crystal; symmetry; case; method; remark; result
CaMgRh4; F-43m, no. 216; -; r²SCAN; -; "shear modulus 52.6 GPa; Young's modulus 141 GPa; Poisson ratio 0.34; density 7.88 g/cm³; hydrostatic bulk modulus 150 GPa; universal anisotropy index 0.53"
ammonium dithiocarbamate (NH4CH2NS2); Pca2_1, no. 29; -; r2SCAN+rVV10; -; energy of formation -0.3 eV/atom
InMoO3; R32, no. 155; -; r2SCAN+U; -; "shear modulus 67 GPa; Young's modulus 180 GPa"
LaSiO3F; P-62c, no. 190; -; r²SCAN; signs depend on the cell's orientation; piezoelectric stress coefficient (e11) -0.65 C/m²
Na2Sc2TeS6; C2/m, no. 12; -; r²SCAN; -; "electron mass (along b) 1.6 m_e; electron mass (at 4° from [101]) 2.0 m_e; electron mass (along [10−1]) 6.4 m_e"
Ba6Bi2ON; Fm-3m, no. 225; -; r2SCAN+rVV10; -; "states at the Fermi level per eV per atom of its element (Ba 5d) 0.52; states at the Fermi level per eV per atom of its element (Bi 6s) 0.009; states at the Fermi level per eV per atom of its element (Bi 6p) 0.053; states at the Fermi level per eV per atom of its element (O 2p) 0.009; states at the Fermi level per eV per atom of its element (N 2p) 0.011"
TaW2MnB4; Pmm2, no. 25; -; r²SCAN; -; site moments (Mn) 2.66 μB
Ti3Ru2Ir; I4/mmm, no. 139; +2.4% (001) biaxial strain; CHGNet 0.3.0 (machine-learned potential); -; volume 15 Å³/atom